First-principles data

PBEsol run on LaCo₂B₂ (I4/mmm) finished: unit cell volume (10 atoms) = 128.2 Å³, volume per atom = 12.82 Å³
PET-OMAD-S (machine-learned potential) run on Ga7PSb6 (I-4m2) finished: cell volume V (Z = 2) = 760.4 Å³